First-principles data

We ran r2SCAN meta-GGA on ThMgSi2 (thorium magnesium silicide) in I41/amd and found that its energy of formation is -0.5 eV per atom.